Computed values

IrY3Ca (space group P21/m, #11) by r2SCAN meta-GGA => density 5.43 g/cm³
Ni4CoMn3 (space group C2/m, #12) by r2SCAN meta-GGA => density 8.17 g/cm³, energy above competing phases 193 meV/atom, cohesive energy 4.17 eV/atom, states at Fermi level 0.69 per eV per atom
SmMn7O12 (space group Im-3) by r2SCAN+U => density 5.84 g/cm³
ZnLa2O4 (space group P212121, #19), no spin by r2SCAN+rVV10 => density 6.32 g/cm³, cohesive energy 6.16 eV/atom
Sc3RuSi3 (space group Pnma) by r2SCAN meta-GGA => density 4.44 g/cm³, energy above competing phases -6 meV/atom, cohesive energy 5.55 eV/atom, states at Fermi level 0.44 per eV per atom
Zr2TiMo2N5 (space group R3m, #160) by r2SCAN meta-GGA => density 7.601 g/cm³, mean distance to the nearest neighbour 2.191 Å, lattice constant a 3.141 Å, lattice constant c 37.76 Å, mean distance from the Mo site to its 6 nearest neighbours 2.207 Å
ZrCoP (space group P-62m) by r2SCAN meta-GGA => density 7.16 g/cm³, energy above competing phases 93 meV/atom, cohesive energy 5.65 eV/atom, states at Fermi level 0.32 per eV per atom
non-crystalline 38Al2O3-27.8La2O3-19.4Y2O3-14.8HfO2 (mol%) by r2SCAN+rVV10 (remark: a learned potential made the glass) => density 5.244 g/cm³, Young's modulus 107 GPa, mean coordination of the cations 5.71, mean bond length 2.205 Å, formation energy -3.57 eV/atom
chalcopyrite ZnGeN2 by r2SCAN meta-GGA => density 6.06 g/cm³, energy above competing phases 6 meV/atom, cohesive energy 4.04 eV/atom
amorphous In48Ga36Sn16 oxide by r2SCAN+rVV10 (remark: a learned potential made the glass) => density 6.297 g/cm³, Young's modulus 109.487 GPa, mean coordination of the cations 5.328, mean bond length 2.058 Å, formation energy -1.850 eV/atom
GaBa2O3 (space group Pc, #7) by r2SCAN meta-GGA => density 5.54 g/cm³, energy above competing phases 29 meV/atom, cohesive energy 5.09 eV/atom
CdMoO2(PO4) (space group P21/c) by r2SCAN+rVV10 => density 4.94 g/cm³, energy above competing phases -5 meV/atom, cohesive energy 5.27 eV/atom
non-crystalline 45.4In2O3·46.2ZnO·8.5Ga2O3 by r2SCAN+rVV10 (remark: a learned potential made the glass) => density 6.399 g/cm³, Young's modulus 104.452 GPa, mean coordination of the cations 5.082, mean bond length 2.097 Å, formation energy -1.739 eV/atom
CaP3 (space group C2/m, #12) by r2SCAN meta-GGA (remark: elastically unstable) => density 2.72 g/cm³
AuK2Cs2 (space group P4/mmm, #123) by r2SCAN meta-GGA => density 2.53 g/cm³, energy above competing phases 24 meV/atom, cohesive energy 1.43 eV/atom, states at Fermi level 0.53 per eV per atom
WTiN2 (space group P-6m2, #187) by r2SCAN meta-GGA => density 10.89 g/cm³, cohesive energy 6.71 eV/atom, states at Fermi level 0.15 per eV per atom
AgHgAsF6 (space group P3), no spin by r2SCAN+rVV10 => density 6.19 g/cm³, cohesive energy 3.21 eV/atom
Fe15Mn2Sm2 (space group R-3m, #166) by r2SCAN meta-GGA => density 7.68 g/cm³
non-crystalline Ge9Se67S24 by r2SCAN+rVV10 (remark: a learned potential made the glass) => density 3.71 g/cm³
SnGa2 (space group I41/amd, #141) by r2SCAN meta-GGA => density 6.64 g/cm³, energy above competing phases 166 meV/atom, cohesive energy 2.81 eV/atom, states at Fermi level 0.55 per eV per atom
Co4Nb4Si7 (space group I4/mmm, #139) by r2SCAN meta-GGA => density 6.92 g/cm³, energy above competing phases -38 meV/atom, cohesive energy 5.79 eV/atom, states at Fermi level 0.50 per eV per atom
Pd2Fe3 (space group I4/mmm, #139) by DFT (PBEsol) => density 9.903 g/cm³, mean distance to the nearest neighbour 2.488 Å, mean distance from Fe to its 8 nearest neighbours 2.479 Å
Cu2Ge2Te3 (space group P1, #1) by r2SCAN+rVV10 => density 6.01 g/cm³, energy above competing phases 24 meV/atom, cohesive energy 3.49 eV/atom, states at Fermi level 0.06 per eV per atom
L10 CdPt by r2SCAN+rVV10 => density 15.20 g/cm³, energy above competing phases -66 meV/atom, cohesive energy 4.10 eV/atom, states at Fermi level 0.26 per eV per atom